Compound & Symmetry & Case & Theory & Remark & Result & measured \\
\hline
Ba$_3$W$_2$O$_9$ & R$\bar{3}$c & - & r2SCAN & - & bulk modulus without zero-point or thermal effects 76 GPa; bulk modulus B at 0 K 73 GPa; bulk modulus B at 300 K 66 GPa; isobaric heat capacity at 300 K 286 J/(mol K); specific heat (300 K) 0.309 kJ/(kg K) & - \\
La$_3$Ni$_3$Si$_2$ & Pnma & - & r2SCAN & - & E$_{hull}$ 0.0 meV atom⁻¹; cohesive energy per atom 5.05 eV atom⁻¹; electronic DOS g(E$_F$) 0.60 per eV per atom; band-structure Sommerfeld coefficient γ$_{band}$ 11.36 mJ/(mol K²); density ρ 6.64 g cm⁻³ & - \\
BaCr$_5$Se$_8$ & C2/m & - & r2SCAN & - & E$_{hull}$ 25 meV atom⁻¹; cohesive energy per atom 3.87 eV atom⁻¹; electronic DOS g(E$_F$) 0.32 per eV per atom; band-structure Sommerfeld coefficient γ$_{band}$ 10.6 mJ/(mol K²); density ρ 5.63 g cm⁻³ & - \\
Sc$_2$NbB$_6$ & P6/mmm & - & PBEsol+DMFT & - & γ$_{el}$ 4.086 mJ/(mol K²) & - \\
ScI$_2$ & P6$_3$mc & - & r2SCAN+rVV10 & - & E$_{hull}$ 25 meV atom⁻¹; cohesive energy per atom 3.66 eV atom⁻¹; electronic DOS g(E$_F$) 0.77 per eV per atom; band-structure Sommerfeld coefficient γ$_{band}$ 5.46 mJ/(mol K²); density ρ 5.00 g cm⁻³; DFT+SOC formation energy -1.265 eV atom⁻¹ & - \\
NaIn7Sb7 & P-3m1 & - & r2SCAN+rVV10, harmonic & - & ratio of the frequencies just above and just below the lowest phonon gap in r2SCAN (1 for a gapless spectrum) 1; zero-point energy (r2SCAN) 21.6 meV atom⁻¹; vibrational entropy S$_{vib}$ at 298 K (r2SCAN) 664 J/(mol K) & - \\
Ni3In7 with Zn on 1 of 6 Ni sites & - & - & r2SCAN & - & relative formation volume ΔV$_f$/V$_{elements}$ -8.56 %; heat of formation -0.1442 eV/atom; signed distance to the convex hull of competing phases (negative if stable) 0.0122 eV/atom & - \\
α-Cr$_2$O$_3$ & - & - & r2SCAN+U & - & entropy of lattice vibrations at 50 K 1.0 J/(mol K); entropy of lattice vibrations at 100 K 8.5 J/(mol K); entropy of lattice vibrations at 200 K 36.5 J/(mol K); entropy of lattice vibrations at 298 K 66.5 J/(mol K); entropy of lattice vibrations at 600 K 138.5 J/(mol K); entropy of lattice vibrations at 1000 K 198.5 J/(mol K) & standard entropy 81 J/(mol K) (trigonal) \\
Ni$_3$Pd & I4/mmm & in the unit cell of Pt$_3$Pd & PBEsol+DMFT & - & γ$_{el}$ 220.20 mJ/(mol K²) & - \\
a-Ge$_{40}$Si$_{23}$S$_{37}$ (at.%) & - & - & r2SCAN+rVV10 & a learned potential made the glass & vibrational entropy at 300 K 3.46 k_B per atom; E$_{ZPE}$ 44.6 meV atom⁻¹ & - \\
YbOsB$_4$ & Pbam & - & r2SCAN & - & E$_{hull}$ 0.0 meV atom⁻¹; cohesive energy per atom 6.40 eV atom⁻¹; electronic DOS g(E$_F$) 0.38 per eV per atom; band-structure Sommerfeld coefficient γ$_{band}$ 5.34 mJ/(mol K²); density ρ 11.29 g cm⁻³; DFT+SOC formation energy -0.587 eV atom⁻¹ & - \\
Ba3Pd8Pt & R-3m & - & r2SCAN & - & E$_{hull}$ 0.0 meV atom⁻¹; cohesive energy per atom 4.26 eV atom⁻¹; electronic DOS g(E$_F$) 0.82 per eV per atom; band-structure Sommerfeld coefficient γ$_{band}$ 23.2 mJ/(mol K²); density ρ 9.92 g cm⁻³; DFT+SOC formation energy -0.536 eV atom⁻¹ & - \\